Hf<sub>4</sub>CuSi [P4/mcc, no. 124]; DFT-r2SCAN; hull distance: 56 meV per atom; E<sub>coh</sub>: 6.08 eV atom⁻¹; density of states at the Fermi level: 1.06 per eV per atom; bare electronic specific heat coefficient γ: 14.94 mJ/(mol K²); density: 12.04 g/cc; DFT+SOC formation energy: -0.419 eV atom⁻¹
Sr<sub>2</sub>Pd<sub>2</sub>Al [Fdd2, no. 43]; DFT-r2SCAN; hull distance: 0.0 meV per atom; E<sub>coh</sub>: 3.76 eV atom⁻¹; density of states at the Fermi level: 0.54 per eV per atom; bare electronic specific heat coefficient γ: 6.30 mJ/(mol K²); density: 5.59 g/cc
Mg<sub>4</sub>In [I4/m, no. 87]; DFT-r2SCAN; hull distance: 18 meV per atom; E<sub>coh</sub>: 1.92 eV atom⁻¹; density of states at the Fermi level: 0.38 per eV per atom; bare electronic specific heat coefficient γ: 4.45 mJ/(mol K²); density: 3.14 g/cc
La<sub>8</sub>RuPd<sub>2</sub> [C2/m, no. 12]; DFT-r2SCAN; hull distance: 51 meV per atom; E<sub>coh</sub>: 4.56 eV atom⁻¹; density of states at the Fermi level: 0.96 per eV per atom; bare electronic specific heat coefficient γ: 24.9 mJ/(mol K²); density: 6.60 g/cc
W<sub>2</sub>MnB<sub>2</sub> [Immm, no. 71]; DFT-r2SCAN; hull distance: 50 meV per atom; E<sub>coh</sub>: 6.69 eV atom⁻¹; density of states at the Fermi level: 0.46 per eV per atom; bare electronic specific heat coefficient γ: 5.45 mJ/(mol K²); density: 14.03 g/cc; DFT+SOC formation energy: -0.367 eV atom⁻¹
Mg<sub>5</sub>AgIn<sub>4</sub> [P4/mmm, no. 123]; DFT-r2SCAN; hull distance: 10 meV per atom; E<sub>coh</sub>: 2.24 eV atom⁻¹; density of states at the Fermi level: 0.38 per eV per atom; bare electronic specific heat coefficient γ: 8.9 mJ/(mol K²); density: 5.24 g/cc
Zr<sub>2</sub>Nb<sub>3</sub>Ge<sub>4</sub> [P2<sub>1</sub>/c, no. 14]; DFT-r2SCAN; hull distance: 0.0 meV per atom; E<sub>coh</sub>: 5.91 eV atom⁻¹; density of states at the Fermi level: 0.35 per eV per atom; bare electronic specific heat coefficient γ: 7.38 mJ/(mol K²); density: 7.90 g/cc
Nb<sub>2</sub>MnRh<sub>9</sub> [P4/mmm, no. 123]; DFT-r2SCAN; hull distance: 4 meV per atom; E<sub>coh</sub>: 5.88 eV atom⁻¹; density of states at the Fermi level: 0.73 per eV per atom; bare electronic specific heat coefficient γ: 20.8 mJ/(mol K²); density: 11.33 g/cc